{"formula": "Sc2ZnGa2", "sg": "P4/mbm", "xc": "r2SCAN meta-GGA", "colour CIELAB (L*)": 77, "colour CIELAB (a*)": 1, "colour CIELAB (b*)": 0.00, "colour CIELAB (C*)": 1}
{"formula": "Ba2PdCuAl6", "sg": "R-3m", "xc": "r2SCAN meta-GGA", "colour CIELAB (L*)": 80, "colour CIELAB (a*)": -2, "colour CIELAB (b*)": 0.00, "colour CIELAB (C*)": 2}
{"formula": "La6CoRu2Au", "sg": "R3", "xc": "r2SCAN meta-GGA", "colour CIELAB (L*)": 79, "colour CIELAB (a*)": 0.00, "colour CIELAB (b*)": 0.00, "colour CIELAB (C*)": 0.00}
{"formula": "AuAl", "sg": "P2_1/m", "xc": "r2SCAN meta-GGA", "colour CIELAB (L*)": 81, "colour CIELAB (a*)": 3, "colour CIELAB (b*)": -3, "colour CIELAB (C*)": 4}
{"formula": "CaPt2Si", "sg": "Pnma", "xc": "r2SCAN meta-GGA", "colour CIELAB (L*)": 74, "colour CIELAB (a*)": 1, "colour CIELAB (b*)": 0.00, "colour CIELAB (C*)": 1}
{"formula": "Ca2Rh2Ge", "sg": "Fdd2", "xc": "r2SCAN meta-GGA", "colour CIELAB (L*)": 75, "colour CIELAB (a*)": 2, "colour CIELAB (b*)": 2, "colour CIELAB (C*)": 3}
{"formula": "La5GeSe4", "sg": "I4/m", "xc": "r2SCAN+rVV10", "colour CIELAB (L*)": 57, "colour CIELAB (a*)": 1, "colour CIELAB (b*)": 2, "colour CIELAB (C*)": 2}
{"formula": "Au2Zn2In", "sg": "I4/mmm", "xc": "r2SCAN meta-GGA", "colour CIELAB (L*)": 90, "colour CIELAB (a*)": -1, "colour CIELAB (b*)": 1, "colour CIELAB (C*)": 2}
{"formula": "Rb2RhBr2Cl4", "sg": "I4/mmm", "xc": "r2SCAN+rVV10", "colour CIELAB (L*)": 47, "colour CIELAB (a*)": 0.00, "colour CIELAB (b*)": -14, "colour CIELAB (C*)": 14}
{"formula": "YAgHgCd", "sg": "F-43m", "xc": "r2SCAN meta-GGA", "colour CIELAB (L*)": 81, "colour CIELAB (a*)": 8, "colour CIELAB (b*)": 8, "colour CIELAB (C*)": 12}
{"formula": "C15 Laves phase CeMg2", "sg": "Fd-3m", "xc": "r2SCAN meta-GGA", "colour CIELAB (L*)": 82, "colour CIELAB (a*)": 3, "colour CIELAB (b*)": 7, "colour CIELAB (C*)": 7}
{"formula": "LaMg9Zn3", "sg": "C2/m", "xc": "r2SCAN meta-GGA", "colour CIELAB (L*)": 90, "colour CIELAB (a*)": 1, "colour CIELAB (b*)": 1, "colour CIELAB (C*)": 1}
{"formula": "MgNiCu2", "sg": "I4/mmm", "xc": "r2SCAN meta-GGA", "colour CIELAB (L*)": 83, "colour CIELAB (a*)": -3, "colour CIELAB (b*)": 3, "colour CIELAB (C*)": 4}
{"formula": "YHf3Ru4", "sg": "R-3m", "xc": "r2SCAN meta-GGA", "colour CIELAB (L*)": 75, "colour CIELAB (a*)": 3, "colour CIELAB (b*)": 6, "colour CIELAB (C*)": 6}
{"formula": "Pd6Ag5Te", "sg": "Immm", "xc": "r2SCAN meta-GGA", "colour CIELAB (L*)": 80, "colour CIELAB (a*)": 1, "colour CIELAB (b*)": 6, "colour CIELAB (C*)": 6}
{"formula": "Ba3Pd2Au2Ge4", "sg": "Immm", "xc": "r2SCAN meta-GGA", "colour CIELAB (L*)": 74, "colour CIELAB (a*)": 4, "colour CIELAB (b*)": 14, "colour CIELAB (C*)": 14}
{"formula": "Np2Ir3Zn", "sg": "R-3m", "xc": "r2SCAN meta-GGA", "colour CIELAB (L*)": 80, "colour CIELAB (a*)": 1, "colour CIELAB (b*)": 1, "colour CIELAB (C*)": 2}
{"formula": "Rh5Cu2SiB2", "sg": "P4/mbm", "xc": "r2SCAN meta-GGA", "colour CIELAB (L*)": 75, "colour CIELAB (a*)": 1, "colour CIELAB (b*)": 1, "colour CIELAB (C*)": 1}
{"formula": "Ni3AuSi6", "sg": "R-3m", "xc": "r2SCAN meta-GGA", "colour CIELAB (L*)": 75, "colour CIELAB (a*)": 1, "colour CIELAB (b*)": 0.00, "colour CIELAB (C*)": 1}
{"formula": "Ca2AuP", "sg": "Amm2", "xc": "r2SCAN meta-GGA", "colour CIELAB (L*)": 69, "colour CIELAB (a*)": -3, "colour CIELAB (b*)": -4, "colour CIELAB (C*)": 5}
{"formula": "Ca2Ni3RhGe4", "sg": "P-4m2", "xc": "r2SCAN meta-GGA", "colour CIELAB (L*)": 79, "colour CIELAB (a*)": 3, "colour CIELAB (b*)": 9, "colour CIELAB (C*)": 10}
{"formula": "LaMg3Zn2", "sg": "C2/m", "xc": "r2SCAN meta-GGA", "colour CIELAB (L*)": 84, "colour CIELAB (a*)": -2, "colour CIELAB (b*)": 6, "colour CIELAB (C*)": 6}
{"formula": "SnP2", "sg": "Pa-3", "xc": "r2SCAN meta-GGA", "colour CIELAB (L*)": 75, "colour CIELAB (a*)": 1, "colour CIELAB (b*)": -1, "colour CIELAB (C*)": 1}
{"formula": "Pd6AgSb", "sg": "P4/mmm", "xc": "r2SCAN meta-GGA", "colour CIELAB (L*)": 82, "colour CIELAB (a*)": 2, "colour CIELAB (b*)": 3, "colour CIELAB (C*)": 4}